V3CrAl2C2 (space group P3m1), (11-20) surface, 4.3 Å film
functional: PBEsol+DMFT
Sommerfeld coefficient γ: 13.432 mJ/(mol K²)

Pd3Au2Sn (space group P2/m)
functional: PBEsol+DMFT
Sommerfeld coefficient γ: 3.102 mJ/(mol K²)